At the MACE-MPA-0 (machine-learned potential) level, Y3LuO6 (space group P3m1) shows a volume of the unit cell (Z = 1) of 135.7 Å³.
According to r²SCAN, InB3N4 (space group P-4m2) has a cell volume V (8 atoms) of 62.17 Å³ and a volume per atom of 7.771 Å³.
According to PBE, Sr2RuSnO6 (space group I4/m) has a unit cell volume of 266.0 Å³ and a number of atoms in the cell of 20.
At the HSE06 level, Sr3CuAg2As3 (space group R32) shows a unit cell volume (hexagonal axes, Z = 3) of 664.4 Å³.
At the PBE level, Mg4YMn (space group Cmcm) shows a unit-cell volume of 551.8 Å³, a number of atoms in the cell of 24 and a volume per atom of 22.99 Å³.
At the MACE-MPA-0 (machine-learned potential) level, NaO2 (space group Pa-3) shows a unit cell volume of 165.6 Å³, a number of formula units Z of 4 and a volume per atom of 13.80 Å³.
According to r²SCAN, La2ZnAl (space group Fm-3m) has a unit cell volume of 437.6 Å³ and a number of formula units Z of 4.
According to r²SCAN, WZn2Ga (space group P4/mmm) has a unit cell volume of 57.16 Å³ and a number of atoms in the cell of 4.
At the r²SCAN+rVV10 level, AgCuMgSiTe4 (space group I-4) shows a unit cell volume of 464.0 Å³ and a number of formula units Z of 2.
At the HSE06 level, PbTiO3 (space group Imma) shows a cell volume V (20 atoms) of 261.4 Å³.
At the SevenNet-l3i5 (machine-learned potential) level, Mg6SiO8 (space group P63mc) shows a unit cell volume (30 atoms) of 443.6 Å³.
At the r²SCAN level, Zr3Pd5AuAl3 (space group Imm2) shows a conventional cell volume (24 atoms) of 404.0 Å³.
At the PET-MAD-S 1.6 (machine-learned potential) level, ScGaAl2N4 (space group Pm) shows a cell volume (8 atoms) of 92.93 Å³.
At the PBEsol level, NiAg (space group R-3m) shows a cell volume V (hexagonal axes, 6 atoms) of 81.18 Å³.
According to HSE03, CaZrN2 (space group R-3m) has a cell volume V (hexagonal axes, Z = 3) of 158.3 Å³ and a volume per atom of 13.19 Å³.
At the r²SCAN level, C40 NbSi2 (space group P6222) shows a unit cell volume (Z = 3) of 130.8 Å³.
At the PBE level, Pb3Se2Te (space group Immm) shows a unit cell volume (Z = 2) of 380.1 Å³ and a volume per atom of 31.68 Å³.
At the PET-OMAD-S (machine-learned potential) level, PtNiGe2 (space group Pmn21) shows a volume of the conventional unit cell of 118.1 Å³ and a number of atoms in the cell of 8.
At the PET-OMAD-S (machine-learned potential) level, Ba2Ru4Ge2AsP (space group Amm2) shows a conventional cell volume of 401.8 Å³ and a number of formula units Z of 2.
According to SevenNet-0 (machine-learned potential), CaAuCuGe2 (space group I-4m2) has a volume of the conventional unit cell (Z = 2) of 193.2 Å³.
At the r²SCAN level, YZrP2 (space group P4/mmm) shows a cell volume (4 atoms) of 81.76 Å³.
At the HSE06 level, BaCa(CO3)2 (space group R-3m) shows a unit cell volume (hexagonal axes, 30 atoms) of 426.6 Å³.
At the PBEsol+D4+SOC level, Sr2SeF2 (space group I4/mmm) shows a unit cell volume (10 atoms) of 197.9 Å³.
According to PBEsol, NaLaTi2Se6 (space group P4/mmm) has a unit cell volume of 239.7 Å³ and a number of atoms in the cell of 10.
According to PBEsol, PdNiSi2 (space group Pmc21) has a unit cell volume of 105.4 Å³, a number of atoms in the cell of 8 and a volume per atom of 13.17 Å³.
According to r²SCAN, Y6FeBi2 (space group P-62m) has a unit cell volume of 256.4 Å³ and a number of atoms in the cell of 9.
At the r²SCAN level, K2NaNbO4 (space group P21/m) shows a cell volume V (Z = 2) of 276.3 Å³.
At the PET-OMAD-S (machine-learned potential) level, ZnHgSeTe (space group Pmm2) shows a unit cell volume of 112.8 Å³ and a number of formula units Z of 1.
At the HSE12 level, Ti2Ge (space group I4/mcm) shows a unit cell volume of 190.4 Å³, a number of atoms in the cell of 12 and a volume per atom of 15.87 Å³.
According to PBE, CaMgSi (space group Pnma) has a unit cell volume of 275.3 Å³ and a number of formula units Z of 4.
At the HSE06 level, BaSrInNbO6 (space group F-43m) shows a cell volume (40 atoms) of 556.0 Å³ and a volume per atom of 13.90 Å³.
According to r²SCAN, VPd6Al (space group P4/mmm) has a unit cell volume (8 atoms) of 115.9 Å³.